First-principles data

Crystal, Symmetry, Functional, Unit cell volume (Z = 2) [Å³], Volume per atom [Å³]
Ag5AlS4, Pc, r2SCAN+rVV10, 395.2, 19.76